| Formula | Symmetry | System | Theory | Result |
|---|---|---|---|---|
| tetragonal RhCo₄(1 1 0) slab | I4/mmm, tetragonal | 7.2 Å thin film | r2SCAN | density of states N(E) averaged over approximately EF ± 0.2 eV 0.881 states/eV per atom; spin polarisation near the Fermi level -62.09 %; largest single-site spin moment (m_max) 2.142 μ_B |
| Ti5Ta | P-62m | -1.2% uniaxial strain along [0001] | r2SCAN | density of states N(E) averaged over approximately EF ± 0.2 eV 1.329 states/eV per atom; strain energy 1.285 meV/atom; uniaxial normal stress (compression negative) -2.134 GPa |